Computed values

When Sr<sub>4</sub>H<sub>4</sub>Br<sub>3</sub>Cl (space group I4mm) is calculated with PET-OMAD-S (machine-learned potential), the conventional cell volume (24 atoms) is 488.3 Å³.

When Ta5NbN6 (space group P-62m) is calculated with MACE-MPA-0 (machine-learned potential), the conventional cell volume is 134.0 Å³, the number of formula units Z is 1 and the volume per atom is 11.17 Å³.

When Hf3Rh2Cu (space group P4/mmm) is calculated with SevenNet-l3i5 (machine-learned potential) (remark: doubtful: it relaxed to a cell whose proportions differ from the given one's by over 8%), the conventional cell volume (6 atoms) is 104.1 Å³ and the volume per atom is 17.35 Å³.

When PdZr<sub>5</sub>Mo<sub>12</sub>O<sub>48</sub> (space group P-3) is calculated with r2SCAN+rVV10, the conventional cell volume (Z = 1) is 986.0 Å³.